Au2In3Bi2 (No. 42) | SevenNet-0 (machine-learned potential) (remark: doubtful: it relaxed to a cell whose proportions differ from the given one's by over 8%) | cell volume V (28 atoms): 725.9 Å³
In3Al2As4Sb (R3m) | DFT (PBE) | cell volume V (hexagonal axes): 851.0 Å³ | number of formula units Z: 3 | volume per atom: 28.37 Å³
demicheleite-(I) (bismuth thioiodide) | PET-MAD-S 1.6+D3(BJ) (machine-learned potential) | unit cell volume: 371.9 Å³ | number of atoms in the cell: 12 | volume per atom: 30.99 Å³
Ga4AlAs5 (No. 82) | PET-OMAD-S (machine-learned potential) | unit-cell volume: 455.4 Å³ | number of formula units Z: 2
W3BC3 (Imm2) | hybrid DFT (HSE06) | conventional cell volume: 139.0 Å³ | number of atoms in the cell: 14
copper zinc tin sulphide (Cu2ZnSnS4) (No. 82) | DFT (r2SCAN) | cell volume V (16 atoms): 317.2 Å³
Sr3HfSn2O9 (No. 123) | DFT (r2SCAN) | conventional cell volume: 203.8 Å³ | number of atoms in the cell: 15
PtNiZn2 (Pmmm) | DFT (PBEsol) | unit-cell volume: 51.11 Å³ | number of atoms in the cell: 4
Ta3W5 (Cmmm) | hybrid DFT (HSE06) | volume of the unit cell: 263.4 Å³ | number of atoms in the cell: 16
Sn4S6TeSe (No. 160) | DFT (PBEsol) | cell volume V (hexagonal axes): 891.3 Å³ | number of formula units Z: 3
BiAl16Sb15O48 (No. 146) | optB86b-vdW | unit-cell volume (hexagonal axes, Z = 3): 3403 Å³
ZrPtSe4 (P-3m1) | GFN1-xTB (tight binding) (remark: doubtful: it relaxed to a cell whose proportions differ from the given one's by over 8%) | cell volume (12 atoms): 255.0 Å³
lithium iodide (LiI) (No. 164) | r2SCAN+rVV10 | cell volume V (Z = 2): 128.1 Å³
Mg2Sn2PAs3 (No. 5) | LAK | cell volume: 444.2 Å³ | number of formula units Z: 2
Cu4GaFe3S8 (No. 5) | DFT (PBEsol) (remark: not the ground state; doubtful: it relaxed to a cell whose proportions differ from the given one's by over 8%) | volume of the conventional unit cell: 562.6 Å³ | number of atoms in the cell: 32
Te3SO12 (P-1) | r2SCAN+D4 | conventional cell volume: 786.6 Å³ | number of formula units Z: 4 | volume per atom: 12.29 Å³
SnC4 (No. 160) | PET-OMat-S (machine-learned potential) | unit cell volume (hexagonal axes, Z = 6): 283.5 Å³ | volume per atom: 9.451 Å³
Pd3Cu3Sn2 (P-6m2) | DFT (r2SCAN) | unit cell volume (Z = 1): 121.3 Å³
NiGaGe (No. 216) | DFT (r2SCAN) | conventional cell volume (12 atoms): 177.8 Å³
Zr2Fe12P7 (No. 174) | DFT (r2SCAN) | cell volume V: 246.3 Å³ | number of atoms in the cell: 21
TiPtAg (No. 107) | HSE12s | unit cell volume (Z = 2): 96.44 Å³ | volume per atom: 16.07 Å³
Ra2YPaO6 (No. 225) | DFT (r2SCAN) | cell volume: 696.4 Å³ | number of formula units Z: 4
AgIrO2 (No. 166) | r2SCAN+rVV10 | unit cell volume (hexagonal axes, 12 atoms): 157.8 Å³
CsMn2P2 (No. 139) | SevenNet-0 (machine-learned potential) | conventional cell volume (Z = 2): 217.7 Å³